Ag4In (Ccce, #68)
functional: MACE-MPA-0 (machine-learned potential)
unit cell volume (20 atoms): 425.4 Å³
volume per atom: 21.27 Å³

TiNbMoCu5 (P4/mmm, #123)
functional: HSE06 hybrid DFT
unit cell volume: 108.6 Å³
number of atoms in the cell: 8
volume per atom: 13.57 Å³

CoNi (P6_3/mmc, #194)
functional: EAM (force field)
unit cell volume (4 atoms): 44.05 Å³

Sr5VN5 (Pbcm, #57)
functional: r2SCAN meta-GGA
unit cell volume: 797.7 Å³
number of atoms in the cell: 44

PtHgPb (Imma, #74)
functional: PET-OMAD-S (machine-learned potential)
unit cell volume (Z = 4): 260.1 Å³

Na2SnAs2 (Cmc2_1, #36)
functional: r2SCAN+rVV10
unit cell volume (20 atoms): 496.2 Å³

Li17GdTa18CO35 (Cm, #8)
functional: r2SCAN meta-GGA
unit cell volume (Z = 2): 1408 Å³

HfCoNiSi2 (I-4m2, #119)
functional: GGA-PBEsol
unit cell volume (Z = 2): 130.9 Å³

KLi2PS4 (I-42m)
functional: r2SCAN+rVV10
unit cell volume: 335.7 Å³
number of formula units Z: 2
volume per atom: 20.98 Å³

Rh3In3Ge4 (Im-3m, #229)
functional: r2SCAN meta-GGA
unit cell volume: 728.4 Å³
number of atoms in the cell: 40

InTe (C2/m, #12)
functional: PBE+D3(BJ)
unit cell volume (Z = 4): 244.3 Å³

HfPo (P63/mmc)
functional: PET-MAD-S 1.6 (machine-learned potential)
unit cell volume (Z = 2): 103.1 Å³
volume per atom: 25.77 Å³

ordered Cd0.25Zn0.75Se0.75Te0.25 (R3m, #160)
functional: GAM
unit cell volume (hexagonal axes, 24 atoms): 673.6 Å³
volume per atom: 28.07 Å³

LuCoSi (P4/nmm, #129)
functional: HSE06 hybrid DFT
unit cell volume: 98.47 Å³
number of formula units Z: 2

MgTi3Ni4 (R-3m, #166)
functional: SevenNet-0 (machine-learned potential)
unit cell volume (hexagonal axes): 327.6 Å³
number of atoms in the cell: 24

Ba2LiAuAs2 (P-6m2)
functional: r2SCAN meta-GGA
unit cell volume (6 atoms): 164.3 Å³